Computed values

We ran DFT-HSE06 on vacancy-ordered double perovskite Rb2SeBr6 and found that its unit-cell volume is 1247 Å³ and its number of formula units Z is 4. We ran r²SCAN+rVV10 on C12H18BBrN3P (P-1) and found that its unit cell volume (Z = 2) is 721.4 Å³ and its volume per atom is 10.02 Å³.